Computed values

- kesterite Ag$_2$ZnSnTe$_4$: HSE06+D3 net moment per formula unit 0.00 μB
- Fe$_4$Ti$_4$Si$_7$ [I4/mmm]: GGA-PBE (remark: other calculations of this phase find no net moment) total spin moment 1.77 μB per formula unit
- YSc$_2$Rh$_3$Ni$_6$ [C2/m]: optB86b-vdW (remark: another spin order may be lower) magnetic moment 2.19 μB per formula unit
- LiCrV(P2O7)2 [P1]: r²SCAN+U net magnetic moment 4.00 μB/formula unit